Simulation summary

formula  symmetry  theory  remark  magnetic moment [μB/formula unit]
MnHg2Ga2  Fmmm  vdW-DF-C09  not the ground state  1.01
Rb3PdF5  P4/mbm  r²SCAN+rVV10  -  0.00
Rb2PdH6  Fm-3m  r²SCAN+rVV10  -  0.00
Ni3AuGe4  Pm  r2SCAN  -  0.00
SnGeS4  I-4  r²SCAN+rVV10  -  0.00
Sc4PS3  I4/mmm  r2SCAN  -  0.00
β-TeO2  -  HSE06  -  0.00
LaNdO3  Pna21  PBE0  4f moments left out  0.00
spinel CuCr2Te4  -  PBE  -  5.45
KCuCdTe2  Pnma  HSE06  -  0.00
Sc4CoPd3  P4/mmm  r2SCAN  -  0.00
NiCoIn  P63/mmc  RPBE  another spin order may be lower  1.44